SrCoIrAs2 (I-4m2) by r²SCAN -> mean Bader charge (Sr) 1.44 e, mean Bader charge (Co) 0.25 e, mean Bader charge (Ir) -0.71 e, mean Bader charge (As) -0.49 e